[DFT-r2SCAN] AsNi2Zn (space group P21/c, #14): magnitude of the As quadrupole coupling constant = 64.4 MHz, highest As NQR frequency = 35.9 MHz
[DFT-r2SCAN] CdNa4O12Si4Zn (space group C2, #5): cadmium 4d occupation number per atom = 9.9, mean energy of the filled cadmium 4d states measured from the valence band edge = -6.02 eV, zinc 3d occupation number per atom = 9.9, mean energy of the filled zinc 3d states measured from the valence band edge = -3.65 eV, silicon 3p occupation number per atom = 0.9, mean energy of the filled silicon 3p states measured from the valence band edge = -4.10 eV
[DFT-HSE06] LaO2SSc (space group P4mm, #99): theoretical E_gap = 4.36 eV
[r²SCAN with HSE06 band edges] BeGeN2 (space group Pna21, #33), N_i center: E(-1/-3) - E_VBM = 4.79 eV, E_CBM - E(-1/-3) = 0.23 eV